Computed values

compound, symmetry, functional, result
Ni2V3W(PO4)6, #1, r2SCAN+U, unit cell volume (36 atoms) 435.6 Å³
ScTaGa, #129, r2SCAN meta-GGA, unit cell volume (Z = 2) 116.1 Å³
Pt10NiPd, #10, EAM (force field), unit cell volume 180.7 Å³; number of atoms in the cell 12
BaLu2Se4, #62, r2SCAN meta-GGA, unit cell volume (Z = 4) 780.4 Å³